DFT results

Crystal	Space group	Method	Result
monoclinic Cs2KRbSe6	Cm, monoclinic	r2SCAN	volume of the unit cell 716.8 Å³; number of formula units Z 2
Ga2SiSe	I-42d	r2SCAN	cell volume V 370.4 Å³; number of atoms in the cell 16
monoclinic CsI4In2Tl	P2/m, monoclinic	r2SCAN	unit-cell volume 375.1 Å³; number of formula units Z 1; volume per atom 46.89 Å³
monoclinic Ba7Ga32O56Sr	C2, monoclinic	r2SCAN	cell volume 2861 Å³; number of formula units Z 2
BeZr6I12	R-3	r2SCAN	unit cell volume (hexagonal axes, Z = 3) 1959 Å³
henmilite (B2Ca2CuH12O12)	-	r2SCAN+rVV10	volume of the conventional unit cell 236.9 Å³; number of formula units Z 1
cubic AlHfIr	F-43m, cubic	LAK	volume of the unit cell 236.7 Å³; number of atoms in the cell 12
orthorhombic BaN2O4SrTa2	Pmma, orthorhombic	r2SCAN+rVV10	cell volume V 267.6 Å³; number of formula units Z 2
cubic MgOSc3	Pm-3m, cubic	revTPSS	volume of the conventional unit cell 89.62 Å³; number of formula units Z 1
trigonal Re2S3Se	P3m1, trigonal	LDA	volume of the conventional unit cell (6 atoms) 101.0 Å³
VGeAl	Fdd2	SevenNet-l3i5 (machine-learned potential)	cell volume V 349.4 Å³; number of formula units Z 8; volume per atom 14.56 Å³
cubic Br4Ca4Ge	P-43m, cubic	LDA	unit-cell volume (Z = 1) 295.3 Å³; volume per atom 32.81 Å³
hexagonal HfSiTi	P-62m, hexagonal	r2SCAN	unit cell volume (Z = 3) 154.0 Å³; volume per atom 17.11 Å³
tetragonal CdPbSe2	P-4m2, tetragonal	PET-MAD-S 1.6 (machine-learned potential)	cell volume (4 atoms) 136.3 Å³; volume per atom 34.07 Å³
Ba2OPo	P4/nmm	PET-MAD-S 1.6 (machine-learned potential)	volume of the unit cell 261.8 Å³; number of atoms in the cell 8
orthorhombic Nb2O5	Cmmm, orthorhombic	PET-OMAD-S (machine-learned potential)	conventional cell volume 192.7 Å³; number of atoms in the cell 14